Calculated properties

Within WC, Mn$_{2}$Ta (I4/mmm) is found to have a unit cell volume (6 atoms) of 78.00 Å³.